Simulation summary

Zr4Hf4SiGe3 (space group I4mm), on the lattice of Zr4Ti4SiGe3 by PBEsol -> min. optical phonon freq. at Γ (imag. as negative) 64.55 1/cm
CoNi₃Cu₂ (space group #156) by MACE-MPA-0 (machine-learned potential) -> min. optical phonon freq. at Γ (imag. as negative) 69.60 1/cm
Fe₃In (space group #221) by r²SCAN -> min. optical phonon freq. at Γ (imag. as negative) 153.1 1/cm
IrSbTe (space group #29) by r²SCAN -> min. optical phonon freq. at Γ (imag. as negative) 94.97 1/cm, mean phonon thermal conductivity κph at a temperature of 300 K 16.70 W/(m K), directionally averaged lattice thermal conductivity at 300 K without isotope scattering 17.34 W/(m K)
In₃Al₂N₃P₂ (space group #160) by r²SCAN -> min. optical phonon freq. at Γ (imag. as negative) 37.71 1/cm
InGa₂P₂As (space group #119) by GFN1-xTB (tight binding) -> min. optical phonon freq. at Γ (imag. as negative) 61.82 1/cm
BaAsF (space group Cmcm), -2% biaxial strain in the (001) plane by r²SCAN -> min. optical phonon freq. at Γ (imag. as negative) 82.75 1/cm
Hg2AsI2 (space group P-1) by PET-OMat-S+D3(BJ) (machine-learned potential) -> min. optical phonon freq. at Γ (imag. as negative) 25.62 1/cm
Ga₅N₂P₃ (space group #160) by r²SCAN -> min. optical phonon freq. at Γ (imag. as negative) 62.26 1/cm
stannite-type copper manganese tin selenide by CHGNet 0.3.0 (machine-learned potential) -> min. optical phonon freq. at Γ (imag. as negative) 22.74 1/cm
Ca6SeSTe4 (space group C2/m), on the lattice of Sr6SeSTe4 by r²SCAN -> min. optical phonon freq. at Γ (imag. as negative) 52.69 1/cm, mean clamped-ion dielectric constant 5.285, polarization-averaged long-wavelength refractive index 2.299
Ga2Te3 (space group P21/m) by SevenNet-0 (machine-learned potential) -> min. optical phonon freq. at Γ (imag. as negative) 23.07 1/cm
Ti3Ir2Pt (space group P4/mmm), +2.4% biaxial strain in the (001) plane, other dimensions held by r²SCAN -> min. optical phonon freq. at Γ (imag. as negative) 53.96 1/cm
Ca₂Co₃Cu (space group #166), lattice fixed to that of Ca₂Co₃Au by MACE-MPA-0 (machine-learned potential) -> min. optical phonon freq. at Γ (imag. as negative) 55.29 1/cm
Mo3Ir (space group Pm-3n) by MACE-MPA-0 (machine-learned potential) -> min. optical phonon freq. at Γ (imag. as negative) -26.76 1/cm
Sb₄N₆Se (space group #58) by SevenNet-0 (machine-learned potential) -> min. optical phonon freq. at Γ (imag. as negative) -44.69 1/cm
Sc₄Au₃In (space group #166) by HSE06 -> min. optical phonon freq. at Γ (imag. as negative) 19.72 1/cm
Ta₄Cr₃ (space group #191), uniaxially strained by +1.2% along [0001] by PET-OMat-S (machine-learned potential) -> min. optical phonon freq. at Γ (imag. as negative) 93.42 1/cm
Sr2AuAs (space group R3m) by PBEsol -> min. optical phonon freq. at Γ (imag. as negative) 56.45 1/cm
OsGaIn (space group #107) by r²SCAN -> min. optical phonon freq. at Γ (imag. as negative) 120.2 1/cm
Ag₂ZnPbSe₄ (space group #121), 3 GPa by PET-OMat-S (machine-learned potential) -> min. optical phonon freq. at Γ (imag. as negative) 24.30 1/cm
VP2 (space group C2/m) by PBEsol -> min. optical phonon freq. at Γ (imag. as negative) 220.9 1/cm
RuIr₇ (space group #225) by BEEF-vdW -> min. optical phonon freq. at Γ (imag. as negative) 103.6 1/cm
Sc₂PBi (space group #194), +0.5% (11-20) biaxial strain by PET-OMAD-S (machine-learned potential) -> min. optical phonon freq. at Γ (imag. as negative) 51.89 1/cm